Computed values

| Compound | Symmetry | Theory | Unit cell volume (hexagonal axes, 18 atoms) [Å³] | Volume per atom [Å³] |
|---|---|---|---|---|
| EuPdAu₄ | R3m | r²SCAN | 352.4 | 19.58 |